[DFT (PBEsol)] GaP [R-3m]: unit cell volume (hexagonal axes, 12 atoms) = 241.9 Å³
[DFT (PBEsol)] CsBiS2 [R3m]: unit cell volume (hexagonal axes) = 356.3 Å³, number of atoms in the cell = 12
[r2SCAN meta-GGA] ordered Ta1.5Nb1.5Ga2 [Amm2]: unit-cell volume = 331.7 Å³, number of atoms in the cell = 20, volume per atom = 16.59 Å³
[DFT (PBEsol)] BaPtIn3 [P4/nmm]: volume of the conventional unit cell = 262.5 Å³, number of formula units Z = 2
[DFT (PBEsol)] W5Mn [Cmmm]: unit-cell volume (12 atoms) = 179.7 Å³
[r2SCAN meta-GGA] Sr3PbNiO6 [R-3c]: unit-cell volume (hexagonal axes) = 926.6 Å³, number of formula units Z = 6
[PET-OMat-S+D3(BJ) (machine-learned potential)] Rb5CuSb2 [R-3m]: volume of the unit cell (hexagonal axes, Z = 3) = 928.5 Å³
[DFT (PBEsol)] Pd2CuIn [I4/mmm]: unit-cell volume = 119.5 Å³, number of formula units Z = 2
[GFN1-xTB (tight binding)] 3R-WSe2 [R3m]: cell volume V (hexagonal axes, Z = 3) = 168.8 Å³
[r2SCAN+D3(BJ)] ZrTiSb2O [C2/m]: volume of the conventional unit cell (20 atoms) = 423.2 Å³
[HSEsol] K2NiF4-type Rb2ZnF4 [I4/mmm]: unit cell volume = 228.5 Å³, number of atoms in the cell = 14
[DFT (PBEsol)] Pr2NBi [P4/nmm]: cell volume = 193.8 Å³, number of formula units Z = 2
[revTPSS] Ta2Ru8Al7Ge [Amm2]: unit-cell volume (36 atoms) = 499.7 Å³
[r2SCAN+rVV10] LiPtInPb [F-43m]: cell volume V (16 atoms) = 303.8 Å³
[OFR2] Co2FeGa [Fm-3m]: volume of the unit cell (Z = 4) = 179.7 Å³
[DFT (PBEsol)] SrPtO3 [R-3]: cell volume (hexagonal axes) = 416.2 Å³, number of formula units Z = 6